First-principles data

According to r²SCAN, TiFeNi2 in P4/mmm has a number of electrons in occupied 3d states per Ti atom of 3.0, an occupied Ti 3d band center relative to the Fermi level of -2.72 eV, a number of electrons in occupied 3d states per Fe atom of 6.8, an occupied Fe 3d band center relative to the Fermi level of -2.80 eV, a number of electrons in occupied 3d states per Ni atom of 8.8 and an occupied Ni 3d band center relative to the Fermi level of -2.53 eV.

According to r²SCAN, titanium gallium arsenide (Ti5GaAs2) in I4/mcm, #140 has a number of electrons in occupied 4s states per As atom of 1.5, an occupied As 4s band center relative to the Fermi level of -12.07 eV, a number of electrons in occupied 4p states per As atom of 3.9 and an occupied As 4p band center relative to the Fermi level of -4.22 eV.

According to r²SCAN, intermetallic Ti2Co2In in Immm, #71 has a number of electrons in occupied 3d states per Ti atom of 2.9, an occupied Ti 3d band center relative to the Fermi level of -1.96 eV, a number of electrons in occupied 3d states per Co atom of 7.8, an occupied Co 3d band center relative to the Fermi level of -2.38 eV, a number of electrons in occupied 5s states per In atom of 1.2 and an occupied In 5s band center relative to the Fermi level of -6.87 eV.

According to r²SCAN, Ba2Au4Ge3As in P-4m2, #115 has a number of electrons in occupied 5p states per Ba atom of 6.0, an occupied Ba 5p band center relative to the Fermi level of -13.44 eV, a number of electrons in occupied 5d states per Au atom of 9.6, an occupied Au 5d band center relative to the Fermi level of -4.87 eV, a number of electrons in occupied 4s states per Ge atom of 1.7 and an occupied Ge 4s band center relative to the Fermi level of -8.35 eV.

At the r²SCAN level, Sr4O(SeO3)Se2 in Pm, #6 shows a number of electrons in occupied 2p states per O atom of 5.0, a VBM-referenced center of mass of the occupied O 2p partial DOS of -3.15 eV, a number of electrons in occupied 4p states per Se atom of 4.3 and a VBM-referenced center of mass of the occupied Se 4p partial DOS of -1.27 eV.

At the r²SCAN+rVV10 level, Y4AgTe3 in Cmmm shows a number of electrons in occupied 4d states per Ag atom of 9.7, an occupied Ag 4d band center relative to the Fermi level of -5.36 eV, a number of electrons in occupied 4d states per Y atom of 2.2, an occupied Y 4d band center relative to the Fermi level of -2.62 eV, a number of electrons in occupied 5s states per Te atom of 1.6 and an occupied Te 5s band center relative to the Fermi level of -12.56 eV.

According to r²SCAN, intermetallic Ag4In in I4/m, #87 has a number of electrons in occupied 4d states per Ag atom of 9.8, an occupied Ag 4d band center relative to the Fermi level of -5.00 eV, a number of electrons in occupied 5s states per In atom of 1.4, an occupied In 5s band center relative to the Fermi level of -5.94 eV, a number of electrons in occupied 5p states per In atom of 2.7 and an occupied In 5p band center relative to the Fermi level of -3.24 eV.

According to r²SCAN, rubidium potassium hafnium oxide (RbKHfO3) in C2/c, #15 has a number of electrons in occupied 4p states per Rb atom of 6.0, a VBM-referenced center of mass of the occupied Rb 4p partial DOS of -9.97 eV, a number of electrons in occupied 3p states per K atom of 6.0, a VBM-referenced center of mass of the occupied K 3p partial DOS of -11.59 eV, a number of electrons in occupied 5d states per Hf atom of 1.9 and a VBM-referenced center of mass of the occupied Hf 5d partial DOS of -2.14 eV.

According to r²SCAN, Ca10Ge6F in I-42m, #121 has a number of electrons in occupied 4s states per Ge atom of 1.7, an occupied Ge 4s band center relative to the Fermi level of -7.55 eV, a number of electrons in occupied 4p states per Ge atom of 4.1, an occupied Ge 4p band center relative to the Fermi level of -1.30 eV, a number of electrons in occupied 2p states per F atom of 5.8 and an occupied F 2p band center relative to the Fermi level of -7.17 eV.

At the r²SCAN level, Ag2MgF4 in Cmmm shows a number of electrons in occupied 4d states per Ag atom of 9.9, a VBM-referenced center of mass of the occupied Ag 4d partial DOS of -1.33 eV, a number of electrons in occupied 2p states per F atom of 5.8 and a VBM-referenced center of mass of the occupied F 2p partial DOS of -4.18 eV.

According to r²SCAN, intermetallic ScZrPd2Zn2 in P-3m1, #164 has a number of electrons in occupied 3d states per Zn atom of 9.9 and an occupied Zn 3d band center relative to the Fermi level of -7.26 eV.

At the r²SCAN+U level, barium cerium niobium oxide (Ba2CeNbO6) in C2/m, #12 shows a number of electrons in occupied 5p states per Ba atom of 5.9, a VBM-referenced center of mass of the occupied Ba 5p partial DOS of -13.74 eV, a number of electrons in occupied 5d states per Ce atom of 1.2, a VBM-referenced center of mass of the occupied Ce 5d partial DOS of -5.11 eV, a number of electrons in occupied 4f states per Ce atom of 1.3 and a VBM-referenced center of mass of the occupied Ce 4f partial DOS of -0.51 eV.